First-principles data

formula; space group; case; theory; remark; result; observed
copper(II) phosphate (Cu3(PO4)2); P-1, triclinic; -; Boltzmann equation in the hybrid HSE06; without scattering by spins; "ratio of the best direction's lattice thermal conductivity to the worst's at 300 K by the Boltzmann equation in HSE06 3.60; lattice thermal conductivity in its worst direction at 300 K by the Boltzmann equation in HSE06 2.79 W/(m K); mean lattice thermal conductivity at 300 K by the Boltzmann equation in HSE06 6.78 W/(m K)"; -
pyrochlore Y2Ge2O7; Fd-3m; interstitial Ge; r2SCAN with HSE06 band edges; further charges may be stable; "transition level above valence band (+4/+2) 2.80 eV; transition level below conduction band (+4/+2) 2.39 eV; transition level above valence band (+2/0) 4.33 eV; transition level below conduction band (+2/0) 0.86 eV"; -
PtP2O6F2; P-3, trigonal; -; r2SCAN+rVV10; -; "electrons per atom (filled shells, F 2p) 5.5; band centre from the valence band top (filled shells, F 2p) -5.27 eV"; -
B5PAs2Sb2; Imm2, orthorhombic; -; PET-OMAD-S (machine-learned potential); -; elastic Debye temperature 546.4 K; -
Ba2(CO3)F2; Pbcn, orthorhombic; -; r2SCAN; -; "bulk over shear modulus 2.52; longitudinal sound speed 4.35 km/s; transverse sound speed 2.22 km/s; mean sound speed 2.48 km/s; Debye temperature 293 K; minimum lattice thermal conductivity 0.77 W/(m K)"; -
Na3TlCl6; C2, monoclinic; -; r2SCAN+rVV10; -; electron effective mass 1.30 m_e; -
8H-silicon carbide; -; Se(C) (site 4 of 4), 3.12% Se; HSE06; -; "computed widest gap near the Fermi level 0.582 eV; computed gap between filled and empty levels 0.582 eV"; undoped SiC (8H, P63mc): band gap 2.86 eV (indirect, exciton gap)
Pd (111) deposited on V-ended V2AlC (0001); -; -; r2SCAN+rVV10; this method failed its lab check; "work of separation 5.29 J/m²; work of adhesion (at most twice the metal's surface energy) 3.78 J/m²; contact angle 0 degrees"; -